## Ag₂BeGeS₄ [I4̄, No. 82], V_Ge center, in the growth that favours it most
r2SCAN with HSE06 band edges results
remark: further charges may be stable
midgap formation energy: 2.40 eV

## CsAsTe₂ [C2/c, No. 15]
r2SCAN+rVV10 results
average volume per atom: 43.1 Å3/atom

## TiVW₂ [P4/mmm, No. 123]
hybrid DFT (HSE06) results
density of states within about 0.2 eV of the Fermi energy: 1.005 states/eV per atom
mean Fermi velocity ⟨v_F⟩: 5.084 10⁵ m/s

## ZnNbF₆ [P1̄, No. 2]
DFT (r2SCAN) results
average volume per atom: 12.5 Å3/atom